Calculated properties

Sc2Cu2Ga in P4/mbm, uniaxial strain ∥ [110]: +1.2% / PBEsol / σ (uniaxial, tension positive) 1.116 GPa